{"compound": "Y3SiTe2", "space_group": "C2/m", "method": "r2SCAN+rVV10", "cell volume [Å³]": 2001, "number of formula units Z": 12, "volume per atom [Å³]": 27.79}
{"compound": "PdGaO2", "space_group": "R-3m", "method": "HSE", "cell volume (hexagonal axes) [Å³]": 135.0, "number of formula units Z": 3}
{"compound": "MoTaNb2W4", "space_group": "C2/m", "method": "r²SCAN", "cell volume (Z = 2) [Å³]": 264.0}
{"compound": "MgP8N14", "space_group": "Cmcm", "method": "r²SCAN", "cell volume [Å³]": 985.3, "number of formula units Z": 4}
{"compound": "Sr2Pd4InSb3", "space_group": "P-4m2", "method": "r²SCAN", "cell volume [Å³]": 231.9, "number of atoms in the cell": 10}
{"compound": "MgMo2O4", "space_group": "Fd-3m", "method": "r2SCAN+U+rVV10", "cell volume [Å³]": 672.0, "number of atoms in the cell": 56}
{"compound": "BaPt5Si12", "space_group": "C2/m", "method": "r²SCAN", "cell volume (Z = 4) [Å³]": 1224, "volume per atom [Å³]": 17.00}
{"compound": "SmTe", "space_group": "P6_3/mmc", "method": "MACE-MPA-0 (machine-learned potential)", "remark": "doubtful: it relaxed to a cell whose proportions differ from the given one's by over 8%", "cell volume [Å³]": 126.2, "number of formula units Z": 2}
{"compound": "ZrMoSn2S8", "space_group": "C2/m", "method": "GGA-PBEsol", "cell volume [Å³]": 536.0, "number of atoms in the cell": 24, "volume per atom [Å³]": 22.33}
{"compound": "Au4Mn2Li3", "space_group": "C2/m", "method": "HSE", "cell volume (Z = 2) [Å³]": 296.4}
{"compound": "Hf3Zr2C2N3", "space_group": "Cm", "method": "PET-OMAD-S (machine-learned potential)", "cell volume [Å³]": 237.9, "number of atoms in the cell": 20}
{"compound": "Mn2F7", "space_group": "P-1", "method": "r2SCAN+U", "cell volume [Å³]": 230.4, "number of atoms in the cell": 18, "volume per atom [Å³]": 12.80}
{"compound": "CsPtF4", "space_group": "P4/mmm", "method": "r²SCAN", "cell volume [Å³]": 112.1, "number of atoms in the cell": 6}
{"compound": "Li2Ag3H", "space_group": "P-3m1", "method": "optB86b-vdW", "cell volume [Å³]": 83.04, "number of atoms in the cell": 6}
{"compound": "AgMg6ScS8", "space_group": "Fm-3m", "method": "HSE", "cell volume [Å³]": 1157, "number of formula units Z": 4}
{"compound": "SnGeSe4", "space_group": "C2", "method": "GGA-PBEsol", "cell volume [Å³]": 344.1, "number of formula units Z": 2, "volume per atom [Å³]": 28.67}
{"compound": "Pb3Hg2Se5", "space_group": "C2/m", "method": "MACE-MPA-0 (machine-learned potential)", "cell volume (Z = 2) [Å³]": 560.8, "volume per atom [Å³]": 28.04}
{"compound": "CsRbK2Pt2Te4", "space_group": "C2", "method": "r²SCAN", "cell volume [Å³]": 703.3, "number of formula units Z": 2}
{"compound": "W7Re", "space_group": "C2/m", "method": "optB88-vdW", "cell volume (Z = 2) [Å³]": 254.6}
{"compound": "PdSe", "space_group": "P6_3/mmc", "method": "GGA-PBEsol", "cell volume (Z = 2) [Å³]": 71.59, "volume per atom [Å³]": 17.90}
{"compound": "FeCoNi2", "space_group": "P4/mmm", "method": "HISS", "remark": "doubtful: it relaxed to a cell whose proportions differ from the given one's by over 8%", "cell volume (Z = 1) [Å³]": 45.92}
{"compound": "WMoSe4", "space_group": "P-6m2", "method": "optB88-vdW", "cell volume [Å³]": 128.5, "number of formula units Z": 1}
{"compound": "Mg6TiO8", "space_group": "Fm-3m", "method": "r²SCAN", "cell volume (60 atoms) [Å³]": 598.2}
{"compound": "Ba3Bi2", "space_group": "P-3m1", "method": "r²SCAN", "cell volume [Å³]": 235.0, "number of formula units Z": 1, "volume per atom [Å³]": 47.00}
{"compound": "Cs2SnBrCl3I2", "space_group": "Fmm2", "method": "r²SCAN", "cell volume [Å³]": 1356, "number of formula units Z": 4, "volume per atom [Å³]": 37.67}
{"compound": "C2N2S2ClF3", "space_group": "P-1", "method": "r2SCAN+D4", "cell volume [Å³]": 328.4, "number of formula units Z": 2}
{"compound": "CaAlSiN3", "space_group": "P2_1", "method": "HSE", "cell volume (12 atoms) [Å³]": 139.9, "volume per atom [Å³]": 11.66}
{"compound": "SnPb5Si2", "space_group": "P3m1", "method": "PET-MAD-S 1.6 (machine-learned potential)", "cell volume [Å³]": 279.6, "number of atoms in the cell": 8}
{"compound": "Sn3Si2", "space_group": "R-3m", "method": "r2SCAN+SOC", "cell volume (hexagonal axes) [Å³]": 861.1, "number of atoms in the cell": 30}
{"compound": "SrCo2Ni3", "space_group": "P6/mmm", "method": "r²SCAN", "cell volume [Å³]": 87.90, "number of atoms in the cell": 6, "volume per atom [Å³]": 14.65}
{"compound": "TiV5C6", "space_group": "C2/m", "method": "r²SCAN", "cell volume (24 atoms) [Å³]": 217.9, "volume per atom [Å³]": 9.080}
{"compound": "Ba8Au2P", "space_group": "C2/m", "method": "MACE-MPA-0 (machine-learned potential)", "cell volume [Å³]": 1098, "number of atoms in the cell": 22}